We ran GGA-PBEsol on hcp Cd (P63/mmc) and found that its unit cell volume (2 atoms) is 42.50 Å³ and its volume per atom is 21.25 Å³. When tetragonal PbSnF₄ is calculated with DFT-LDA, the unit cell volume (12 atoms) is 179.3 Å³.